First-principles data

- tetragonal Al3GaSr (I4mm, tetragonal): DFT (r2SCAN) conventional cell volume (Z = 2) 215.2 Å³, volume per atom 21.52 Å³
- NaYIn2Cl6 (R3): DFT-PBEsol conventional cell volume (hexagonal axes, Z = 3) 855.7 Å³
- cubic TiBaO3: AM05 conventional cell volume (Z = 1) 63.34 Å³
- monoclinic Ir8SiAs23 (Pm, monoclinic): DFT (r2SCAN) conventional cell volume 614.7 Å³, number of formula units Z 1